Computed values

* Cs1 Se2 V2 (I4/mmm): r²SCAN+rVV10 volume of the conventional unit cell 231.6 Å³, number of atoms in the cell 10
* Zr4O2SbS (P-6m2): PBEsol volume of the conventional unit cell (8 atoms) 125.7 Å³
* Ag2 C1 F6 O2 Ru1 (P$\bar{1}$): r2SCAN volume of the conventional unit cell 196.6 Å³, number of formula units Z 1
* As1 Co2 Si1 Y1 (I4mm): mBEEF volume of the conventional unit cell (Z = 2) 148.3 Å³, volume per atom 14.83 Å³
* delta-Ni$_2$Al$_3$ (P$\bar{3}$m1): r2SCAN volume of the conventional unit cell (Z = 1) 67.60 Å³, volume per atom 13.52 Å³
* Cd3 Ga4 Mg4 Zn1 (P$\bar{4}$3m): r²SCAN+SOC volume of the conventional unit cell (12 atoms) 255.1 Å³, volume per atom 21.26 Å³
* NbMo3S7Se (P3m1): HSE06+D3(BJ) volume of the conventional unit cell 206.9 Å³, number of formula units Z 1
* C5 N10 Rb1 Y3 (C2/c): r2SCAN volume of the conventional unit cell 1256 Å³, number of formula units Z 4, volume per atom 16.53 Å³
* α-LiSiNO: MACE-MPA-0 (machine-learned potential) volume of the conventional unit cell (Z = 4) 162.0 Å³
* Ca1 Hg6 Sr1 (P$\bar{6}$m2): r2SCAN volume of the conventional unit cell (8 atoms) 207.8 Å³
* wolfram (Pm$\bar{3}$n): r2SCAN volume of the conventional unit cell 129.1 Å³, number of atoms in the cell 8
* Cl2 Li5 N1 (I$\bar{4}$m2): r²SCAN+D4 volume of the conventional unit cell (Z = 2) 220.0 Å³, volume per atom 13.75 Å³
* Ca3 Pd2 Sn3 (C2/m): r2SCAN volume of the conventional unit cell 399.7 Å³, number of atoms in the cell 16
* zinc pyroarsenate (C2/m): PBEsol volume of the conventional unit cell (Z = 2) 261.8 Å³
* Ga1 In1 O6 Sc2 (P$\bar{6}$m2): PBEsol volume of the conventional unit cell 119.7 Å³, number of atoms in the cell 10, volume per atom 11.97 Å³
* Co1 Ge2 O6 Zn1 (C2/c): r²SCAN+U volume of the conventional unit cell (40 atoms) 446.8 Å³
* C3 Ge1 Si4 (R3m): rev-vdW-DF2 volume of the conventional unit cell (hexagonal axes, 24 atoms) 320.9 Å³, volume per atom 13.37 Å³
* Ge3 O10 Sr4 (I4/mmm): r2SCAN volume of the conventional unit cell (Z = 2) 401.2 Å³, volume per atom 11.80 Å³
* rhombohedral lanthanum aluminium oxide (R$\bar{3}$c): r2SCAN volume of the conventional unit cell (hexagonal axes, Z = 6) 326.4 Å³, volume per atom 10.88 Å³
* Cu3Al (Pmmn): PBEsol volume of the conventional unit cell 95.85 Å³, number of formula units Z 2, volume per atom 11.98 Å³
* As1 Cr1 Se4 Zr2 (R$\bar{3}$m): r²SCAN+rVV10 volume of the conventional unit cell (hexagonal axes, Z = 3) 567.4 Å³
* Bi2 O6 Pb1 Sn1 (R3): HSE06 volume of the conventional unit cell (hexagonal axes, 30 atoms) 484.6 Å³
* Ag1 Mg2 Ni1 (Fm$\bar{3}$m): BEEF-vdW volume of the conventional unit cell (16 atoms) 267.3 Å³
* dinickel boride (P6$_2$22): r2SCAN volume of the conventional unit cell 153.5 Å³, number of formula units Z 6
* skutterudite Ge$_3$Ir$_2$S$_3$: r²SCAN+rVV10 volume of the conventional unit cell (hexagonal axes) 1721 Å³, number of formula units Z 12, volume per atom 17.93 Å³
* TaV3O4(PO4)4 (I4): r²SCAN+U volume of the conventional unit cell (Z = 2) 641.2 Å³
* Br3 F1 H1 Rb5 (Cm): PBEsol volume of the conventional unit cell (Z = 2) 675.6 Å³, volume per atom 33.78 Å³
* C2 Sb2 Ti1 Zr3 (P3m1): r2SCAN volume of the conventional unit cell (8 atoms) 137.9 Å³, volume per atom 17.24 Å³
* Al1 Co2 Mn1 (Fm$\bar{3}$m): r2SCAN volume of the conventional unit cell 181.4 Å³, number of atoms in the cell 16, volume per atom 11.34 Å³
* SrGeP2O8 (C2/m): SOGGA11 volume of the conventional unit cell (Z = 2) 327.9 Å³
* titanium(IV) selenide (R3m): LDA volume of the conventional unit cell (hexagonal axes, Z = 3) 181.1 Å³
* Al1 Ge1 Ni1 (F$\bar{4}$3m): r2SCAN volume of the conventional unit cell 174.7 Å³, number of formula units Z 4, volume per atom 14.56 Å³